Formula & Theory & Remark & Allen-Feldman thermal conductivity at 300 K [W/(m K)] & Thermal diffusivity at 300 K [mm²/s] \\
\hline
Hf₀.₅₉La₀.₃₂Sr₀.₀₉O₁.₀₇N₀.₄₆ glass & r2SCAN+rVV10 & a learned potential made the glass; this method failed its lab check; its conductivities tend to be low & 0.713 & 0.327 \\
SnO₂-Ga₂O₃-In₂O₃ glass (26.8 mol% Ga₂O₃ and 7.4 mol% In₂O₃, balance SnO₂) & r2SCAN+rVV10 & a learned potential made the glass; this method failed its lab check; its conductivities tend to be low & 0.832 & 0.332 \\
ZrO₂-Sc₂O₃-SrO glass (molar ratio 69.1:21.2:9.7) & r2SCAN+rVV10 & a learned potential made the glass; this method failed its lab check; its conductivities tend to be low & 1.02 & 0.409 \\
SiO₂-La₂O₃ glass (molar ratio 94.2:5.8) & r2SCAN+rVV10 & a learned potential made the glass; this method failed its lab check; its conductivities tend to be low & 0.857 & 0.493 \\